Simulation summary

## K$_{2}$Cu$_{10}$S$_{7}$ in C2, #5, element: Cu, temperature: 600, vacancies: 0
PET-MAD, by classical dynamics results
activation energy for Cu diffusion in the perfect crystal from MD with a universal potential: 0.28 eV